DFT results

orthorhombic NiGe in No. 62, (001) face, 8.8 Å slab by GGA-PBEsol -> workfunction 4.43 eV
collapsed tetragonal CaFe2As2 in I4/mmm by GGA-PBEsol -> frequency of the softest optical mode at the Brillouin-zone center 158 1/cm, highest zone-centre vibrational wavenumber excluding the longitudinal-optical (LO) shift 334 1/cm, ν(Ca) for oscillation in unison with its own images 163 1/cm